Computed values

BBrC3CsF9 (space group P2_13), (110) slab, top layer F (out of CF), then a half layer of F, a half layer of F, a half layer of F, F, C (out of CF) and C, from the bulk band edges
functional: DFT-r2SCAN
surface ionization energy: 8.0 eV

Co2FeSn3 (space group Pmma)
functional: DFT-r2SCAN
bulk modulus B: 102 GPa

PtSe2(0001)/Sb2Te3(0001) junction
functional: r²SCAN+rVV10
minimum atom–atom distance between film and substrate: 3.51 Å
interface dipole (ID): 0.242 eV

ZnPb2Sn3Te5Se (space group Cm)
functional: DFT-r2SCAN
calculated direct band gap: 0.866 eV

AgBaGa2Si (space group Imm2)
functional: DFT-r2SCAN
bulk modulus B: 60 GPa

ZnPS3/arsenene bilayer
functional: HSE06 with r²SCAN's spin-orbit shift
calculated band gap of arsenene: 2.117 eV
calculated band gap of ZnPS3: 3.430 eV

Ni5ScTi4 (space group P4/mmm)
functional: DFT-r2SCAN
mean atomic volume: 14 Å³ per atom

rock-salt calcia (space group Fm-3m), native O interstitial (O_i)
functional: DD-RSH-CAM
ε(+/0) − Ev: 0.99 eV
Ec − ε(+/0): 6.07 eV
ε(0/2−) − Ev: 4.81 eV
Ec − ε(0/2−): 2.25 eV

Ba2SrWO6 (space group C2/m)
functional: DFT-PBEsol
mean atomic volume: 16 Å³ per atom

silver plumbite (Ag2PbO2) (space group C2/c), (31-2) slab, top layer a half layer of Ag, then O, from the bulk band edges
functional: DFT-r2SCAN
surface ionization energy: 5.2 eV

Ta2CuRuNi2Ga2 (space group C222)
functional: DFT-HSE06
bulk modulus B: 206 GPa

Ge2Mn2Tm (space group I4/mmm), biaxially strained by +1.5% in the (110) plane
functional: HSE03
magnetization M: 1.9 μB per atom

Rb8Na4BiAs3 (space group Imm2)
functional: DFT-PBEsol
E_f: -0.3 eV atom⁻¹

BiK5O5 (space group C2)
functional: DFT-r2SCAN
electron m* at 13° relative to the a–b plane normal: 0.50 m0
electron effective mass along a direction 13° from [100]: 0.60 m0
electron effective mass along the b axis: 0.61 m0

EuH3Ni (space group Pm-3m)
functional: DFT-r2SCAN
unscreened Drude ħω_p: 4.17 eV
energy of the lowest plasmon mode: 9.10 eV
opaque-surface solar absorptance α_sol: 53 %
visible light transmittance of a 10 nm film: 55 %
average interband ε₂ between 800 and 2500 nm: 11

Zr6CO2 (space group P-31m), (10-10) surface, 19.5 Å film
functional: DFT-r2SCAN
surface energy per unit area: 1.7 J/m^2